Computed values

| formula | space group | method | remark | magnetic moment [μB per formula unit] |
|---|---|---|---|---|
| PdCo | R-3m | revPBE | not the ground state | 0.00 |